Ba2Zn4GaSi3 [P-4m2] | DFT-r2SCAN | electrons per atom (filled shells, Ba 5p) 6.0 | band centre from the Fermi level (filled shells, Ba 5p) -13.26 eV | electrons per atom (filled shells, Zn 3d) 10 | band centre from the Fermi level (filled shells, Zn 3d) -7.44 eV | electrons per atom (filled shells, Ga 4s) 1.6 | band centre from the Fermi level (filled shells, Ga 4s) -5.84 eV
Ba1 In9 Zn2 [P6/mmm] | DFT-r2SCAN | electrons per atom (filled shells, In 5p) 2.1 | band centre from the Fermi level (filled shells, In 5p) -3.35 eV
Ag2 Cd1 F6 Pb1 [P2₁/c] | DFT-r2SCAN | electrons per atom (filled shells, Cd 4d) 9.9 | band centre from the valence band top (filled shells, Cd 4d) -6.29 eV | electrons per atom (filled shells, F 2p) 5.7 | band centre from the valence band top (filled shells, F 2p) -3.47 eV
C10H11NOS [P-1] | r2SCAN+rVV10 | electrons per atom (filled shells, C 2p) 2.8 | band centre from the valence band top (filled shells, C 2p) -4.89 eV | electrons per atom (filled shells, H 1s) 0.7 | band centre from the valence band top (filled shells, H 1s) -5.35 eV | electrons per atom (filled shells, O 2p) 4.7 | band centre from the valence band top (filled shells, O 2p) -2.94 eV